DFT results

aragonite CaCO3 (Pnma) / revPBE+D3 / volume of the unit cell: 228.6 Å³ / number of atoms in the cell: 20
SnSrK2I6 (P2_1/m) / r2SCAN / volume of the unit cell (20 atoms): 1132 Å³
C4H14Cl2N2 (P2_1/c) / r2SCAN+rVV10 / volume of the unit cell (44 atoms): 394.2 Å³ / volume per atom: 8.960 Å³
Bi2SnAu4Sb (I4/mmm) / r2SCAN+rVV10 / volume of the unit cell: 383.0 Å³ / number of atoms in the cell: 16
MnP-type PdGe (Pnma) / B3LYP / volume of the unit cell (Z = 4): 136.5 Å³
tin(II) sulfide (SnS) (Pmn2_1) / rev-vdW-DF2 / volume of the unit cell: 99.61 Å³ / number of atoms in the cell: 4 / volume per atom: 24.90 Å³
ScLa3O6 (R3) / SevenNet-l3i5+D3(BJ) (machine-learned potential) / volume of the unit cell (hexagonal axes): 467.8 Å³ / number of formula units Z: 3 / volume per atom: 15.59 Å³
Nb3S4 (P63/m) / r2SCAN / volume of the unit cell: 272.9 Å³ / number of atoms in the cell: 14
InY4S3 (I4/mmm) / HSEsol / volume of the unit cell (Z = 2): 362.2 Å³ / volume per atom: 22.64 Å³
GaRbH4 (F-43m) / r2SCAN+D3(BJ)-ATM / volume of the unit cell: 417.7 Å³ / number of formula units Z: 4
AgScTe2 (P3m1) / HSE06+D3 / volume of the unit cell (Z = 1): 110.6 Å³
Ga4AuAgCa6 (I4/mmm) / r2SCAN / volume of the unit cell: 582.3 Å³ / number of atoms in the cell: 24
Cr3TeO8 (P6_3mc) / r2SCAN+U / volume of the unit cell: 270.7 Å³ / number of formula units Z: 2
LuSbF6 (Cm) / PBE0 / volume of the unit cell (Z = 2): 207.4 Å³
In2Pt2Ba (I4/mmm) / r2SCAN / volume of the unit cell: 242.8 Å³ / number of atoms in the cell: 10
ScInO3 (R32) / PBEsol / volume of the unit cell (hexagonal axes, Z = 6): 364.6 Å³ / volume per atom: 12.15 Å³
W2RhB2 (P4/mbm) / r2SCAN / volume of the unit cell: 111.4 Å³ / number of formula units Z: 2 / volume per atom: 11.14 Å³
PdV2 (P4/nmm) / r2SCAN-L / volume of the unit cell: 84.00 Å³ / number of formula units Z: 2
In2SeS (Pmn21) / PET-OMat-S (machine-learned potential) (remark: doubtful: it relaxed to a cell whose proportions differ from the given one's by over 8%) / volume of the unit cell: 223.0 Å³ / number of formula units Z: 2 / volume per atom: 27.88 Å³
HfSi3O8 (C222) / MACE-MPA-0 (machine-learned potential) / volume of the unit cell (24 atoms): 241.9 Å³ / volume per atom: 10.08 Å³
MoSCl (P-1) / optB88-vdW / volume of the unit cell (Z = 4): 237.0 Å³ / volume per atom: 19.75 Å³
FeB2O4 (I-4) / HSE06 / volume of the unit cell (Z = 2): 118.4 Å³
CrAgTe2 (Cm) / r2SCAN (remark: not the ground state) / volume of the unit cell: 209.8 Å³ / number of formula units Z: 2 / volume per atom: 26.22 Å³
VSnSe4 (P-3m1) / PBE+D3(BJ) / volume of the unit cell (12 atoms): 269.2 Å³
Au3YO6 (Pmmn) / r2SCAN / volume of the unit cell: 282.6 Å³ / number of formula units Z: 2 / volume per atom: 14.13 Å³
ZnHg4Se2Te3 (C2/m) / r2SCAN / volume of the unit cell: 515.9 Å³ / number of atoms in the cell: 20
Cu3Te2Se (P-6m2) / MACE-MPA-0 (machine-learned potential) / volume of the unit cell: 289.5 Å³ / number of formula units Z: 2
Zn4Cd3S3Se4 (R3m) / MACE-MPA-0 (machine-learned potential) / volume of the unit cell (hexagonal axes): 838.2 Å³ / number of formula units Z: 3
Al2GaB2N5 (Imm2) / LDA / volume of the unit cell (Z = 2): 168.3 Å³ / volume per atom: 8.413 Å³
silicon monophosphide (SiP) (R3m) / r2SCAN+D3(BJ) / volume of the unit cell (hexagonal axes, 12 atoms): 243.8 Å³
Ta (Fm-3m) / PBEsol / volume of the unit cell (4 atoms): 72.95 Å³
La2ScGaO6 (P-6m2) / SevenNet-0 (machine-learned potential) / volume of the unit cell: 148.6 Å³ / number of formula units Z: 1